Calculated properties

When cubic Cl₃FNa₄ [Pm3̄m] is calculated with MACE-MPA-0 (machine-learned potential), the cell volume is 171.0 Å³ and the number of atoms in the cell is 8.
We ran MS2 on LiN [Immm] and found that its cell volume V (16 atoms) is 142.7 Å³.
We ran r2SCAN on hexagonal CW [P6̄m2] and found that its cell volume V (2 atoms) is 20.83 Å³.
When In4BPAs4 [I4mm] is calculated with PBE, the cell volume (20 atoms) is 449.4 Å³.